Computed values

When the copper tin sulfide CuSn4S8 in F-43m is calculated with r2SCAN meta-GGA, the cell volume is 1156 Å³ and the number of atoms in the cell is 52.